Calculated properties

EuKS2 in No. 166 by r2SCAN+rVV10 → magnetisation 0.65 T, spin polarisation at Fermi level 100 %
AgBr8NpTl2 in No. 10 by r2SCAN+U → magnetisation 0.085 T, spin polarisation at Fermi level 1 %
O4PuYb in No. 166 by r²SCAN → magnetisation 0.32 T
Ag2MnNiO4 in No. 13 by r2SCAN+U → magnetisation 0.00 T, lead of parallel spins over the best other order -13 meV per magnetic atom
AlPd6W in No. 123 by r²SCAN → magnetisation 0.064 T, spin polarisation at Fermi level 34 %
FeRh2Pt in P4/mmm by r²SCAN → magnetisation 0.90 T, spin polarisation at Fermi level 13 %
Mo2TaV6 in No. 12 by r²SCAN → magnetisation 0.13 T, spin polarisation at Fermi level -8 %
K4AgMg3F12 in Im-3m by r²SCAN → magnetisation 0.043 T
F12Mg3Rb4V in No. 229 by r2SCAN+U → magnetisation 0.13 T
FeNiPt2 in No. 123 by r²SCAN → magnetisation 1.04 T, spin polarisation at Fermi level -68 %
TiMnFeGe in F-43m by r²SCAN → magnetisation 1.01 T, spin polarisation at Fermi level -22 %
Br12Cs4Mn3Na in No. 229 by r2SCAN+U+rVV10 → magnetisation 0.26 T, spin polarisation at Fermi level 100 %
Cs3F6Ti in No. 71 by r2SCAN+U → magnetisation 0.053 T
BaCu2EuF2S2 in No. 99 by r²SCAN → magnetisation 0.58 T
ScMnRh2 in P4/mmm by r²SCAN → magnetisation 0.86 T, spin polarisation at Fermi level 17 %
BrGdH2S2 in No. 11 by r2SCAN+rVV10 → magnetisation 0.70 T
HfNbMnCo in F-43m by r²SCAN → magnetisation 0.23 T, spin polarisation at Fermi level 66 %
Cr3O24Ta8 in No. 44 by r2SCAN+U → magnetisation 0.29 T, spin polarisation at Fermi level 68 %
Ba3F9Fe in No. 62 by r2SCAN+U → magnetisation 0.27 T
Cl6CuPb2 in No. 14 by r2SCAN+rVV10 → magnetisation 0.053 T
K2TlNpBr6 in P21/c by r2SCAN+U → magnetisation 0.12 T
Sc2FeCo3 in R-3m by r²SCAN → magnetisation 0.70 T, spin polarisation at Fermi level -51 %
Eu2H6Ir in No. 225 by r²SCAN → magnetisation 1.56 T, spin polarisation at Fermi level 14 %
BGe2Mn6 in No. 189 by r²SCAN → magnetisation 1.90 T, spin polarisation at Fermi level -40 %